Calculations on Br at the O position in HfO₂ glass (⟨E_f⟩ over sites, EF − E_VBM = 0 eV, reservoirs: Br₂ solid and O₂ molecules) with DFT-r2SCAN (remark: the same calculation in HSE06 failed its lab check; a learned potential made the glass) yield a formation energy of the defect with charge +1 of 2.19 eV, a formation energy of the defect with charge 0 of 5.93 eV and a formation energy of the defect with charge -1 of 9.70 eV.